First-principles data

Formula  Space group  Method  Result
CaCrHO2  P42/mnm  r2SCAN+rVV10  cell volume V 208.2 Å³; number of formula units Z 4; volume per atom 10.41 Å³
rhombohedral yttrium tin nitride Y₂SnN  R3̄m  BEEF-vdW  cell volume V (hexagonal axes, 12 atoms) 252.3 Å³